Computed values

Within r²SCAN, Au3 Ba2 Ge1 In4 [P-4m2] is found to have an absorption of a small sphere in water (400 to 700 nm) of 20 μm²/μm³ and an absorption of a small sphere in water (700 to 1350 nm) of 5.3 μm²/μm³. Within r²SCAN, Cs1 Hg2 [Imma] is found to have an absorption of a small sphere in water (400 to 700 nm) of 12 μm²/μm³ and an absorption of a small sphere in water (700 to 1350 nm) of 18 μm²/μm³. Within r²SCAN, In4 Mg3 Pt4 [Immm] is found to have an absorption of a small sphere in water (400 to 700 nm) of 19 μm²/μm³ and an absorption of a small sphere in water (700 to 1350 nm) of 3.3 μm²/μm³. ScGaGe [Cmmm] was studied in r²SCAN, where its absorption of a small sphere in water (400 to 700 nm) equals 12 μm²/μm³ and its absorption of a small sphere in water (700 to 1350 nm) equals 4.1 μm²/μm³. C1 Cr1 Y2 Zn1 [P4/mmm] was studied in r²SCAN, where its absorption of a small sphere in water (400 to 700 nm) equals 16 μm²/μm³ and its absorption of a small sphere in water (700 to 1350 nm) equals 6.0 μm²/μm³. Within r²SCAN, CuAu4Zn2Ge [R-3m] is found to have an absorption of a small sphere in water (400 to 700 nm) of 13 μm²/μm³ and an absorption of a small sphere in water (700 to 1350 nm) of 3.1 μm²/μm³. Ba1 Br4 Y1 [C2/c] was studied in r²SCAN+rVV10, where its absorption of a small sphere in water (400 to 700 nm) equals 2.9 μm²/μm³ and its absorption of a small sphere in water (700 to 1350 nm) equals 16 μm²/μm³. Sr2MgPt3Si4 [P-4m2] was studied in r²SCAN, where its absorption of a small sphere in water (400 to 700 nm) equals 30 μm²/μm³ and its absorption of a small sphere in water (700 to 1350 nm) equals 6.3 μm²/μm³. Au3Zn [R1] was studied in r²SCAN, where its absorption of a small sphere in water (400 to 700 nm) equals 22 μm²/μm³ and its absorption of a small sphere in water (700 to 1350 nm) equals 1.6 μm²/μm³. B1 Hf2 N1 [Cmcm] was studied in r²SCAN, where its absorption of a small sphere in water (400 to 700 nm) equals 18 μm²/μm³ and its absorption of a small sphere in water (700 to 1350 nm) equals 5.2 μm²/μm³. Au3 Ba2 In4 Rh1 [P-4m2] was studied in r²SCAN, where its absorption of a small sphere in water (400 to 700 nm) equals 27 μm²/μm³ and its absorption of a small sphere in water (700 to 1350 nm) equals 5.6 μm²/μm³. Al2 Ir1 Sr2 [R-3m] was studied in r²SCAN, where its absorption of a small sphere in water (400 to 700 nm) equals 34 μm²/μm³ and its absorption of a small sphere in water (700 to 1350 nm) equals 9.1 μm²/μm³. Ba1 Cu1 Rh1 Sr1 [R3m] was studied in r²SCAN+rVV10, where its absorption of a small sphere in water (400 to 700 nm) equals 23 μm²/μm³ and its absorption of a small sphere in water (700 to 1350 nm) equals 9.8 μm²/μm³. Within r²SCAN, La1 Pd2 Y3 [Pmc21] is found to have an absorption of a small sphere in water (400 to 700 nm) of 22 μm²/μm³ and an absorption of a small sphere in water (700 to 1350 nm) of 6.4 μm²/μm³. Co1 Ru3 [P-6m2] was studied in r²SCAN, where its absorption of a small sphere in water (400 to 700 nm) equals 6.0 μm²/μm³ and its absorption of a small sphere in water (700 to 1350 nm) equals 2.4 μm²/μm³. Si4 Ta3 Zr2 [P21/c] was studied in r²SCAN, where its absorption of a small sphere in water (400 to 700 nm) equals 15 μm²/μm³ and its absorption of a small sphere in water (700 to 1350 nm) equals 5.0 μm²/μm³. Within r²SCAN, Al3 Au2 Pt1 Zr3 [P-62m] is found to have an absorption of a small sphere in water (400 to 700 nm) of 14 μm²/μm³ and an absorption of a small sphere in water (700 to 1350 nm) of 4.9 μm²/μm³. Within r²SCAN, Ga1 Nb1 Zr2 [P4/mmm] is found to have an absorption of a small sphere in water (400 to 700 nm) of 12 μm²/μm³ and an absorption of a small sphere in water (700 to 1350 nm) of 5.5 μm²/μm³. Within r²SCAN, Ru4Al3P [Pmmm] is found to have an absorption of a small sphere in water (400 to 700 nm) of 11 μm²/μm³ and an absorption of a small sphere in water (700 to 1350 nm) of 13 μm²/μm³. Ca1 Pt4 Si2 [P42/mnm] was studied in r²SCAN, where its absorption of a small sphere in water (400 to 700 nm) equals 17 μm²/μm³ and its absorption of a small sphere in water (700 to 1350 nm) equals 5.9 μm²/μm³. Nb6MoRu [Pm-3] was studied in r²SCAN, where its absorption of a small sphere in water (400 to 700 nm) equals 9.1 μm²/μm³ and its absorption of a small sphere in water (700 to 1350 nm) equals 3.1 μm²/μm³. Ni5 Si1 Zr1 [P4/mmm] was studied in r²SCAN, where its absorption of a small sphere in water (400 to 700 nm) equals 11 μm²/μm³ and its absorption of a small sphere in water (700 to 1350 nm) equals 2.5 μm²/μm³. Cu3 In2 Ni3 [Pmmm] was studied in r²SCAN, where its absorption of a small sphere in water (400 to 700 nm) equals 19 μm²/μm³ and its absorption of a small sphere in water (700 to 1350 nm) equals 5.2 μm²/μm³. Within r²SCAN, Al1 Cu3 Ti2 [P63/mmc] is found to have an absorption of a small sphere in water (400 to 700 nm) of 20 μm²/μm³ and an absorption of a small sphere in water (700 to 1350 nm) of 4.9 μm²/μm³.